Simulation summary

When K$_{4}$BeP$_{2}$ (R-3m, no. 166) is calculated with PET-OMAD-S (machine-learned potential), the cell volume V (hexagonal axes) is 656.7 Å³ and the number of atoms in the cell is 21. We ran PW91 on CO$_{2}$ (P4$_{2}$/mnm, no. 136) and found that its cell volume V (6 atoms) is 58.72 Å³. When orthorhombic PdSe2 (Pbca) is calculated with r2SCAN0, the cell volume V (12 atoms) is 280.7 Å³. We ran r2SCAN on AgCu$_{4}$CoSn$_{2}$ (Pmm2, no. 25) and found that its cell volume V (8 atoms) is 119.4 Å³. We ran r2SCAN+SOC on MgIr$_{2}$ZnGa$_{2}$ (P-3m1, no. 164) and found that its cell volume V is 86.73 Å³, its number of formula units Z is 1 and its volume per atom is 14.45 Å³. We ran PBE on anti-NiAs-type NbN and found that its cell volume V is 42.85 Å³ and its number of atoms in the cell is 4. We ran r2SCAN on MgCd$_{2}$ZnO$_{4}$ (Pmmm, no. 47) and found that its cell volume V is 92.51 Å³ and its number of formula units Z is 1. When CoTi3O7 (R-3) is calculated with PBE+U, the cell volume V (hexagonal axes) is 787.4 Å³ and the number of formula units Z is 6. We ran r2SCAN on rock-salt InSb (Fm-3m, no. 225) and found that its cell volume V (8 atoms) is 225.9 Å³ and its volume per atom is 28.24 Å³. When CoPt$_{2}$ (I4/mmm, no. 139) is calculated with PET-OMat-S (machine-learned potential), the cell volume V (6 atoms) is 85.09 Å³. When GdFe$_{2}$ (Fd-3m, no. 227) is calculated with MACE-MPA-0 (machine-learned potential) (remark: not the ground state), the cell volume V (24 atoms) is 390.2 Å³. When RbAlF$_{4}$ (Amm2, no. 38) is calculated with r2SCAN, the cell volume V is 177.6 Å³ and the number of atoms in the cell is 12.